Calculated properties

Within r²SCAN, V₇Mo [R3̄m, No. 166] is found to have an average volume of vanadium atoms by Bader partitioning of 12.9 Å³ and an average volume of molybdenum atoms by Bader partitioning of 18.8 Å³.

Within r²SCAN, Ba₄SnP [P4/mmm, No. 123] is found to have a ħω_p of 1.54 eV, a root-mean-square Fermi velocity of 3.83 ×10⁵ m/s, a ρ·λ of 86.6 ×10⁻¹⁶ Ω m², a lowest plasma frequency ωp of 1.42 eV, a highest plasma frequency ωp in any direction of 1.76 eV and a ρ0λ along the best axis of 72.2 ×10⁻¹⁶ Ω m².